Calculated properties

vanadium iron boride VFeB [P-62m] by MACE-MPA-0 (machine-learned potential) -> volume of the conventional unit cell 83.07 Å³, number of atoms in the cell 9
MgPo [F-43m] by PET-MAD-S 1.6 (machine-learned potential) -> volume of the conventional unit cell 292.9 Å³, number of formula units Z 4, volume per atom 36.61 Å³
MgBi2ZrO6 [R-3] by r²SCAN -> volume of the conventional unit cell (hexagonal axes, 30 atoms) 410.8 Å³
Ba6PtAu intermetallic [P-31c] by r²SCAN -> volume of the conventional unit cell 831.0 Å³, number of formula units Z 2
LaNi2B2C [I4/mmm] by r²SCAN -> volume of the conventional unit cell (12 atoms) 139.6 Å³, volume per atom 11.63 Å³
CaSb2SnO6 [R3] by MACE-MPA-0 (machine-learned potential) -> volume of the conventional unit cell (hexagonal axes, 30 atoms) 506.1 Å³
Ca2GeN2 [P42/mbc] by r²SCAN -> volume of the conventional unit cell (Z = 8) 624.4 Å³
Hf2Mo intermetallic [I4/mmm] by r²SCAN -> volume of the conventional unit cell 118.8 Å³, number of formula units Z 2